DFT results

PET-MAD-S 1.6 (machine-learned potential) gives Ti₆Zr₃CN₂ in C2/m, #12 (+2.4% biaxial strain in the (001) plane) a volume per atom of 15.8 Å³ per atom.
r²SCAN+U predicts that AlFeCu₂Sr₂O₇ in Ima2, #46 has a 2p orbital population per O atom (occupied states) of 5.2 and an O 2p-band center vs. VBM (occupied states) of -2.46 eV.
r²SCAN with HSE06 band edges predicts that a Zr₃Sc gate electrode on a-SiO₂ (remark: a learned potential made the glass; doubtful) has an E_F − E_v at the interface of 5.64 eV.
r²SCAN gives ZnIr₇ in Fm3̄m, #225 a volume per atom of 14.1 Å³ per atom.